Computed values

r2SCAN meta-GGA gives the (411) surface of Cu5Au4 (space group I4/mmm) a workfunction of 4.89 eV.

r2SCAN meta-GGA gives the (10-10) surface of Sm2Mn12P7 (samarium manganese phosphide) (space group P-6) (terminated by MnP over Mn) a workfunction of 3.74 eV.

DFT (PBEsol) predicts that the (1 1 1) surface of Mg6Si2N (space group Fm-3m) (4.9 Å film) has a workfunction of 3.58 eV.

DFT (PBEsol) gives the (10-10) surface of Zr-Rh-Ni-Ga compound Zr3Rh2NiGa3 (space group P-62m) (6.2 Å film) a workfunction of 3.88 eV.

DFT (PBEsol) predicts that the (0001) surface of Th-Tc compound Th5Tc3 (space group P6_3/mcm) has a workfunction of 2.96 eV.

r2SCAN meta-GGA predicts that the (10-14) surface of Th2CN (space group R-3m) has a workfunction of 1.69 eV.

r2SCAN meta-GGA predicts that the (0 1 0) surface of Y-Mg-Rh compound YMg5Rh (space group Cmcm) (terminated by 2 Mg over Y) has a workfunction of 3.16 eV.

r2SCAN meta-GGA gives the (1 1 -1) surface of TiNbO4 (titanium niobium oxide) (space group Cm) (terminated by O over 2 O) a workfunction of 4.75 eV.

r2SCAN meta-GGA predicts that the (100) surface of Heusler Cu2TiIn (space group Fm-3m) (ending in 2 Cu over TiIn) has a workfunction of 4.51 eV.

r2SCAN meta-GGA gives the (1 1 0) surface of Hf-Al compound Hf2Al (space group I4/mcm) (terminated by 2 Hf over Hf) a workfunction of 3.55 eV.

r2SCAN meta-GGA gives the (0 0 1) surface of Sr-Pd-Zn compound Sr3Pd3Zn (space group Cmcm) (terminated by SrPd over Sr) a workfunction of 2.85 eV.

DFT (PBEsol) predicts that the (1 0 0) surface of Zr-Pd-Au compound ZrPd2Au (space group I4/mmm) (6.0 Å film) has a workfunction of 4.36 eV.